r2SCAN+U run on CsNiCr2O8 (space group P-1) finished: magnetic moment = 1.00 μB per formula unit
r2SCAN run on lithium iron silicate (space group Pmn21) finished: magnetic moment = 0.00 μB per formula unit
BLYP run on cobalt nickel germanide (CoNiGe) (space group P3m1) finished: magnetic moment = 0.41 μB per formula unit
r2SCAN+rVV10 run on cesium lithium lutetium selenide (CsLiLu2Se4) (space group R-3m) finished: magnetic moment = 0.00 μB per formula unit
HSE06 run on cesium potassium rhodium fluoride (CsKRhF6) (space group P3m1) (remark: another spin order may be lower) finished: magnetic moment = 1.00 μB per formula unit
MS0 run on copper(I) hexafluoroantimonate (space group P3m1) (remark: another spin order may be lower) finished: magnetic moment = 0.67 μB per formula unit
r2SCAN run on barium chromium zirconium oxide (Ba24CrZr5O36) (space group P-1) (remark: the magnetic order is undecided) finished: magnetic moment = 2.00 μB per formula unit
PBEsol run on FePt2Ga intermetallic (space group P4/mmm) (remark: other calculations of this phase find no net moment) finished: magnetic moment = 3.12 μB per formula unit
PBEsol+U run on MnSnSb2O8 (space group Cmmm) (remark: not the ground state) finished: magnetic moment = 4.96 μB per formula unit
r2SCAN+rVV10 run on parkerite-type Ni3Bi2Se2 finished: magnetic moment = 0.00 μB per formula unit
HSE06+D3 run on Ba3CaAs2F2 (space group P21) finished: magnetic moment = 0.00 μB per formula unit
vdW-DF3-opt2 run on indium monoselenide (space group Iba2) finished: magnetic moment = 0.00 μB per formula unit